Task: estimate the r2SCAN meta-GGA result for monoclinic GaPd8Sb2 (C2/m).
Answer: bandwidth of hyperbolic dispersion 0.00 eV and average interband ε₂ between 800 and 2500 nm 35

Task: estimate the r2SCAN meta-GGA result for monoclinic AgLa2Zn2 (C2/m).
Answer: bandwidth of hyperbolic dispersion 0.00 eV and average interband ε₂ between 800 and 2500 nm 49